Computed values

At the r²SCAN+rVV10 level, Sc3B5C [#189] shows a density of 3.86 g/cm³, a decomposition energy ΔE_d (compound minus competing phases) of -12 meV per atom, an energy of cohesion of 6.64 eV per atom and a Fermi-level density of states of 0.26 per eV per atom. At the r²SCAN+rVV10 level, Ba3Al2P4 [#15] shows a density of 3.94 g/cm³, a decomposition energy ΔE_d (compound minus competing phases) of 12 meV per atom and an energy of cohesion of 4.33 eV per atom. In experiments on Ba3Al2P4 (orthorhombic), the density is 4.042 g/cm³ (200 K, X-ray density). According to r2SCAN, Cs2MnO3 [#12] has a density of 3.70 g/cm³ and an energy of cohesion of 3.93 eV per atom. At the r2SCAN level, LiYSn [#194] shows a density of 5.11 g/cm³, an energy of cohesion of 3.75 eV per atom and a Fermi-level density of states of 0.20 per eV per atom. According to r²SCAN+U, Na2FeCl4 [#141] has a density of 2.47 g/cm³ and a decomposition energy ΔE_d (compound minus competing phases) of 34 meV per atom. At the r²SCANh level, RbHg2F6 [#83] shows a density of 5.64 g/cm³. At the r2SCAN level, TmHf4Ni5 [Amm2] shows a density of 11.91 g/cm³, a decomposition energy ΔE_d (compound minus competing phases) of 25 meV per atom and a Fermi-level density of states of 0.50 per eV per atom. At the r2SCAN level, delafossite CuAlO2 [R-3m] shows a density of 5.14 g/cm³, a decomposition energy ΔE_d (compound minus competing phases) of -30 meV per atom and an energy of cohesion of 5.58 eV per atom. Experimentally, it has a density of 5.104 g/cm³ (rhombohedral, X-ray).